Computed values

compound & symmetry & functional & cell volume (Z = 1) [Å³] \\
\hline
Hf3SiO8 & P2/m & PET-OMat-S+D3(BJ) (machine-learned potential) & 136.4 \\